DFT results

| Crystal | Space group | Theory | Hole Fröhlich coupling constant | Electron Fröhlich coupling constant |
|---|---|---|---|---|
| SrAl2Se4 | #66 | DFT (r2SCAN) | 1.8 | 1.5 |
| 1:2 ordered perovskite Ba3MgNb2O9 | - | DFT (r2SCAN) | 3.8 | 2.7 |